DFT results

According to r2SCAN meta-GGA, ZnTiSiO5 [Cc] has a first-order pressure coefficient of the electronic gap of -12.5 meV/GPa, a theoretical derivative of the band gap with respect to ln V of 1.59 eV, a theoretical direct-gap volume deformation potential aV of 1.56 eV and a hydrostatic bulk modulus of 127 GPa.
According to r2SCAN meta-GGA, Ba2CdAmO6 [Fm-3m, #225] has an E above hull of 0.0 meV atom⁻¹, a cohesive energy per atom of 4.90 eV atom⁻¹, a calculated density of 7.64 g/cm³ and a heat of formation with spin-orbit effects included of -2.536 eV atom⁻¹.
At the GGA-PBEsol level, Ca3PbS4 [P4/mmm, #123] (P = 2 GPa) (remark: doubtful) shows a relative permittivity εr (electronic contribution, averaged over directions) of 8.185 and a n_avg (long-wavelength limit, mean over directions) of 2.861.
According to r2SCAN meta-GGA, ordered Zr0.75Ti0.25Co2 [R3m, #160] (remark: metallic, and in good metals electrons carry most of the heat) has a K/μ of 2.16, a longitudinal sound velocity of 5.80 km/s, a vt of 3.10 km/s, an average sound speed v_avg of 3.47 km/s, a Debye characteristic temperature of 432 K and an amorphous limit of the lattice thermal conductivity of 1.2 W/m·K.
At the HSE06 hybrid DFT level, Ag2Ga2SeS3 [C2] shows a theoretical min. direct gap of 2.03 eV and a theoretical band gap with SOC of 2.01 eV.
At the HSE06 hybrid DFT level, a chlorine-for-oxygen substitution in silver zinc phosphate [P21/c, #14] (atomic position 4e: 0.07, 0.12, 0.19) shows a transition level (+/-) above Ev of 2.85 eV and a transition level (+/-) below Ec of 0.74 eV.
At the r2SCAN meta-GGA level, KGdMo2O8 [P-1] shows a valence-band hole effective mass at an angle of 2° to a of 4.8 m_0, a m*h (∥ [01−1]) of 20 m_0 and a hole effective mass mh* at 28° from the b* axis of 35 m_0.
According to r2SCAN meta-GGA, the Y2CoGe4(115) surface [Amm2, #38] (spin-restricted) has a surface formation energy of 1.22 J m⁻².
At the GGA-PBEsol level, MgYZnGa [F-43m, #216] (lattice fixed to that of MgYAuGa) shows a density of states within about 0.2 eV of the Fermi energy of 0.240 states/eV per atom, a mean Fermi speed of 5.708 10⁵ m/s, a Drude ħω_p (rms average over x, y and z) of 4.269 eV and a product of resistivity and electron mean free path, averaged over directions of 20.32 10⁻¹⁶ Ω m².
According to DFT-LDA, Ti4O [Pm-3m, #221] has a density of states within about 0.2 eV of the Fermi energy of 0.795 states/eV per atom.
At the GGA-PBEsol level, 10H-carborundum [P3m1, #156] (biaxial ε∥ = -0.5%, (10-10) plane) shows a lowest zone-center optical phonon frequency (negative if imaginary) of 89.44 1/cm, a relative permittivity εr (electronic contribution, averaged over directions) of 7.166 and a n_avg (long-wavelength limit, mean over directions) of 2.677. Experiment gives unstrained SiC (3C, F-43m) an electronic permittivity of 6.52 (index squared extrapolated to zero photon energy, refractive index extrapolation). Experiment gives unstrained SiC (hexagonal, P63mc) a refractive index of 2.63 (300 K).
At the r2SCAN meta-GGA level, GdAuIn [P-62m] shows a real dielectric function ε1(633 nm) of 0.56 and an ε2 at 633 nm of 24.
According to r2SCAN+rVV10, HfP2Se6 [R3, #146] (for T = 300 K) has a cubic force at classical thermal amplitudes (% of harmonic) of 17, a percentage share of four-phonon interactions in the scattering of heat-conducting phonons of 8 and a percentage of κ_lat carried by phonon coherences of 2.
According to r2SCAN meta-GGA, the Cu2GaAlS4(102) surface [I-4, #82] (terminated by Cu2GaAlS4 over Cu2GaAlS4, from the bulk band edges) has a surface ionization potential of 5.46 eV.
According to r2SCAN meta-GGA, the Sc4AsSe4(001) surface [I4/m, #87] (terminated by Sc4AsSe4 over Sc4AsSe4) has an outward relaxation of surface Sc atoms relative to the slab center of -0.17 Å, an outward relaxation of surface Se atoms relative to the slab center of 0.07 Å and an outward relaxation of surface As atoms relative to the slab center of 0.30 Å.
At the r2SCAN meta-GGA level, chalcopyrite CdGeP2 [I-42d] (-1% biaxial strain in the (110) plane) shows a lowest zone-center optical phonon frequency (negative if imaginary) of 63.51 1/cm.